At the r²SCAN level, Ti8MgPdZn2 (I4/mmm) shows a cell volume V of 397.3 Å³ and a number of atoms in the cell of 24. At the r²SCAN level, Mn₃Co₂ (I4/mmm, tetragonal) shows a cell volume V of 121.1 Å³ and a number of atoms in the cell of 10. According to PET-MAD-S 1.6+D3(BJ) (machine-learned potential), low cristobalite (SiO₂) has a cell volume V (12 atoms) of 164.5 Å³. According to PBEsol, CaGaGe (P6₃/mmc, hexagonal) has a cell volume V (12 atoms) of 257.8 Å³. At the PBEsol+U level, CdPbSSe (P6̄m2, hexagonal) shows a cell volume V (8 atoms) of 193.1 Å³ and a volume per atom of 24.14 Å³. According to r²SCAN, Co₈Ir (I4/mmm, tetragonal) has a cell volume V (18 atoms) of 204.7 Å³. At the r²SCAN+rVV10 level, IrO(OH) (Pnma) shows a cell volume V (16 atoms) of 138.4 Å³. According to r²SCAN, Gd2O3 (P-4m2) has a cell volume V of 81.53 Å³ and a number of formula units Z of 1. At the r²SCAN+rVV10 level, Mo3As5 (C2/m) shows a cell volume V (Z = 12) of 1594 Å³. At the r²SCAN+U level, ordered Sr₀.₅Ca₀.₅FeO₃ (Imm2, orthorhombic) shows a cell volume V of 221.8 Å³, a number of atoms in the cell of 20 and a volume per atom of 11.09 Å³. At the MACE-MPA-0 (machine-learned potential) level, PbSnHfTiO₆ (F4̄3m, cubic) shows a cell volume V (40 atoms) of 532.1 Å³. According to PBEsol, BaGa4 (I4/mmm) has a cell volume V of 217.4 Å³ and a number of atoms in the cell of 10. At the PBE level, Ba₂GeSe₄ (P2₁/m, monoclinic) shows a cell volume V of 446.9 Å³ and a number of atoms in the cell of 14. At the HSEsol level, Zn5Se4Te (I-4m2) shows a cell volume V of 468.1 Å³ and a number of atoms in the cell of 20. According to r²SCAN+rVV10, BaLaCuS₃ (Cmcm, orthorhombic) has a cell volume V (Z = 4) of 595.0 Å³ and a volume per atom of 24.79 Å³. According to rev-vdW-DF2, ordered Sn₀.₇₅Ge₀.₂₅S₂ (P1, triclinic) has a cell volume V (12 atoms) of 324.0 Å³. At the PBEsol level, PbSn2SSe2 (P-3m1) shows a cell volume V of 155.3 Å³, a number of atoms in the cell of 6 and a volume per atom of 25.89 Å³. According to PET-OMat-S (machine-learned potential), Fe₂PtNi (Pmmm, orthorhombic) has a cell volume V of 50.66 Å³ and a number of formula units Z of 1. At the r²SCAN level, alpha-Ti₃O₅ shows a cell volume V of 369.3 Å³ and a number of formula units Z of 4. At the r²SCAN+D3(BJ) level, TaWMo₂S₈ (P3m1, trigonal) shows a cell volume V of 219.4 Å³, a number of formula units Z of 1 and a volume per atom of 18.28 Å³. At the r²SCAN+rVV10 level, MgSnO₂(OH)₂ (P2₁/c, monoclinic) shows a cell volume V of 140.6 Å³ and a number of formula units Z of 2. According to PET-OMat-S (machine-learned potential), MgPbSSe (P6̄m2, hexagonal) has a cell volume V of 191.7 Å³ and a number of formula units Z of 2. According to B3LYP, Sr₂Sc₂O₅ (P4/mmm, tetragonal) has a cell volume V (Z = 1) of 133.7 Å³. At the PBE level, Ga4AlN5 (I-4m2) shows a cell volume V of 230.7 Å³ and a number of formula units Z of 2. At the SevenNet-l3i5 (machine-learned potential) level, NaH₂P₃O₉ (P1̄, triclinic) shows a cell volume V (30 atoms) of 337.5 Å³ and a volume per atom of 11.25 Å³. According to r²SCAN, La2Ru2Ge (C2/c) has a cell volume V (20 atoms) of 437.4 Å³ and a volume per atom of 21.87 Å³. According to HSE06+D3, HfSSe (Cm, monoclinic) has a cell volume V (Z = 6) of 437.0 Å³. According to r²SCAN, Sr₂₄Hf₅TiO₃₆ (P3̄, trigonal) has a cell volume V (Z = 1) of 1024 Å³. At the r²SCAN level, SrIn₂WTe₆ (P1, triclinic) shows a cell volume V (80 atoms) of 2773 Å³. At the PBEsol level, InBiS₂ (P6̄m2, hexagonal) shows a cell volume V of 110.7 Å³ and a number of atoms in the cell of 4. At the WC level, LaGa6AlN8 (P-42m) shows a cell volume V of 199.5 Å³, a number of atoms in the cell of 16 and a volume per atom of 12.47 Å³. At the r²SCAN level, W₃B₂ (I4₁/amd, tetragonal) shows a cell volume V of 229.6 Å³ and a number of formula units Z of 4.